When Au2SbTe2 [P-3m1, trigonal] is calculated with r2SCAN+rVV10, the volume-normalized absorption cross section of a small nanosphere in water (400–700 nm) is 16 μm²/μm³ and the volume-normalized absorption cross section of a small nanosphere in water (700–1350 nm) is 3.6 μm²/μm³.

When Pb3SnTe4 (lead tin telluride) [C2/m, monoclinic] is calculated with LDA, the elastic-constant Debye temperature TD is 206.4 K.

We ran MACE-MPA-0 (machine-learned potential) on BaAu2Sn [R-3m] and found that its compression modulus is 39 GPa.

When BaGa2O3S [Imm2] is calculated with r2SCAN, the rms vibrational amplitude of barium along a single axis at T = 0 K is 0.040 Å, the rms vibrational amplitude of gallium along a single axis at T = 0 K is 0.040 Å, the rms vibrational amplitude of oxygen along a single axis at T = 0 K is 0.063 Å and the rms vibrational amplitude of sulfur along a single axis at T = 0 K is 0.051 Å.

We ran PBEsol on CuHg2AlTe4 (copper mercury aluminum telluride) [Pmn2_1, orthorhombic] (-3% uniaxial strain along [100], other dimensions held) and found that its optical transition energy (median) is 3.286 eV, its E(ε) − E(0) is 6.668 meV atom⁻¹ and its longitudinal stress in uniaxial tension (+) or compression (−) is -2.325 GPa.

When Na3Ac2(BO3)3 [Amm2, orthorhombic] is calculated with r2SCAN, the volume per atom is 13.5 Å³/atom.

When CdGa4Sb4Se [R3m, rhombohedral] is calculated with r2SCAN + SOC (remark: The undoped crystal's own electrons and holes change the coefficient by 10 μV/K or more up to 10¹⁸ per cm³ at 600 K and up to 10¹⁹ at 900 K, and the second set's often at heavier doping and lower temperature too. Those values, of which some even have their sign reversed, hang on the gap, and on giving electrons and holes the same relaxation time. r2SCAN usually makes a gap too narrow. HSE06 gives these bands a gap of 0.60 eV), the intrinsic a-axis thermopower at room temperature is -185 uV/K, the intrinsic a-axis thermopower at 600 K is -134 uV/K, the intrinsic a-axis thermopower at 900 K is -149 uV/K, the thermopower S (undoped, c direction, 300 K) is -511 uV/K, the thermopower S (undoped, c direction, 600 K) is -294 uV/K and the thermopower S (undoped, c direction, 900 K) is -280 uV/K.

When Mn(SO4)2·2H2O [P-1, triclinic] is calculated with r2SCAN+U+rVV10, the magnetic moment per atom is 0.18 μ_B/atom.

We ran r2SCAN on the Pt-Cu compound PtCu2 [I4_1/amd, tetragonal] and found that its spectral reflectance R(λ) at 450 nm is 58 %, its spectral reflectance R(λ) at 550 nm is 65 %, its spectral reflectance R(λ) at 633 nm is 68 % and its spectral reflectance R(λ) at 650 nm is 68 %.

We ran r2SCAN+U and HSE06 on Cu2CoB2O6 [P21/c] and found that its electronic contribution to the dielectric constant is 3.58, its ionic part of the relative permittivity is 3.52, its index of refraction (n) is 1.89, its birefringence δ is 0.236, its below-gap reflectance is 0.095 and its electronic part of the polarisability (αel) is 12.1 Å³ per formula unit.

We ran r2SCAN+rVV10 with HSE06 band edges on the chromium interstitial in zinc-blende InP (in the growth that favours it most) (remark: further charges may be stable) and found that its defect formation energy at mid-gap is 1.57 eV.

When La4SbAsTe2 [P2/m, monoclinic] is calculated with r2SCAN+rVV10, the real part of the relative permittivity at 633 nm is 8.4 and the imaginary dielectric function ε2(633 nm) is 3.5.

We ran r2SCAN on LiLa4CuO8 (lithium lanthanum copper oxide) [Cmmm, orthorhombic] and found that its heat of formation is -3.03 eV/atom.

We ran r2SCAN on the Ba-Sr-Sn compound BaSrSn [Pnma, orthorhombic] and found that its electronic contribution to the dielectric constant is 14.6, its ionic part of the relative permittivity is 13.1, its index of refraction (n) is 3.82, its birefringence δ is 0.315, its below-gap reflectance is 0.342 and its electronic part of the polarisability (αel) is 24.4 Å³ per formula unit.

We ran r2SCAN on a-ZrO2 covered by crystalline VAlN2, with 7 O/nm² at the interface (remark: a learned potential made the glass) and found that its electrode work function (WF) after interface cleavage is 6.432 eV.

When the Sc-Mg-Rh-Al compound Sc2MgRh4Al [P4/mmm, tetragonal] is calculated with r2SCAN, the compression modulus is 158 GPa.